Q: What does HSE06 + SOC give for valence-band holes in K2AgTaS4 in Fddd?
A: The Seebeck coefficient at 300 K (doping 1e+18 per cm³) is 600 μV/K, the Seebeck coefficient at 300 K (doping 1e+19 per cm³) is 403 μV/K, the Seebeck coefficient at 300 K (doping 1e+20 per cm³) is 212 μV/K and the Seebeck coefficient at 300 K (doping 1e+21 per cm³) is 70 μV/K.

Task: estimate the r2SCAN result for LaPuS3 in Pnma.
Answer: field gradient Vzz (La) -8.12 ×10²¹ V/m², field gradient's asymmetry (La) 0.20, quadrupole coupling size (La) 40.4 MHz and highest NQR line (La) 8.63 MHz

Q: What does r2SCAN give for CoRuSb6 in C2/m?
A: The states at the Fermi level is 0.64 per eV per atom.

Q: What does MACE-MPA-0 (machine-learned potential) give for BaSrTa4O12 in P2/m?
A: The volume is 14 Å³/atom.